{"compound": "CsSnSeS2", "space_group": "P-1", "method": "r2SCAN+rVV10", "unit cell volume (Z = 2) [Å³]": 310.9}
{"compound": "SnCd5ZnO8", "space_group": "Immm, no. 71", "method": "SevenNet-l3i5 (machine-learned potential)", "unit cell volume (30 atoms) [Å³]": 417.6}
{"compound": "Li3Bi", "space_group": "Immm", "method": "PET-OMAD-S (machine-learned potential)", "unit cell volume [Å³]": 147.1, "number of formula units Z": 2, "volume per atom [Å³]": 18.38}
{"compound": "Sn2Be2P3Sb", "space_group": "C2, no. 5", "method": "vdW-DF2", "unit cell volume [Å³]": 376.4, "number of formula units Z": 2}
{"compound": "SrPbSn2O6", "space_group": "I-42m", "method": "DFT (r2SCAN)", "unit cell volume [Å³]": 268.4, "number of formula units Z": 2}
{"compound": "InSb2O4Br", "space_group": "P4/mmm, no. 123", "method": "DFT (LDA)", "unit cell volume [Å³]": 119.4, "number of atoms in the cell": 8, "volume per atom [Å³]": 14.93}
{"compound": "C4H3BrN2", "space_group": "P2_1/c, no. 14", "method": "HSE06+D3(BJ)", "unit cell volume (Z = 4) [Å³]": 494.0, "volume per atom [Å³]": 12.35}
{"compound": "cubic cadmium(II) selenide", "space_group": "F-43m, no. 216", "method": "DFT (r2SCAN)", "unit cell volume [Å³]": 231.3, "number of formula units Z": 4}
{"compound": "Zr32N43", "space_group": "P-1, no. 2", "method": "DFT (r2SCAN)", "unit cell volume (Z = 1) [Å³]": 1023}
{"compound": "YGe2", "space_group": "P6/mmm, no. 191", "method": "SevenNet-0 (machine-learned potential)", "unit cell volume [Å³]": 66.47, "number of formula units Z": 1, "volume per atom [Å³]": 22.16}
{"compound": "gallium monotelluride", "space_group": "R3m, no. 160", "method": "r2SCAN+D3", "unit cell volume (hexagonal axes) [Å³]": 364.9, "number of formula units Z": 6}
{"compound": "Be2ZnS3", "space_group": "Fdd2, no. 43", "method": "DFT (r2SCAN)", "unit cell volume [Å³]": 1536, "number of atoms in the cell": 96}
{"compound": "MgPb4Se2Te3", "space_group": "I4mm, no. 107", "method": "DFT (PBEsol)", "unit cell volume [Å³]": 601.6, "number of atoms in the cell": 20}
{"compound": "NaSbBr2Cl2", "space_group": "Pm, no. 6", "method": "PBE+D3(BJ)", "unit cell volume [Å³]": 177.4, "number of formula units Z": 1}
{"compound": "Ba4IrO6", "space_group": "R-3c", "method": "DFT (r2SCAN)", "unit cell volume (hexagonal axes) [Å³]": 1150, "number of atoms in the cell": 66}
{"compound": "Ni2MoZrSi4", "space_group": "P4mm, no. 99", "method": "DFT (PBEsol)", "unit cell volume (8 atoms) [Å³]": 110.3, "volume per atom [Å³]": 13.78}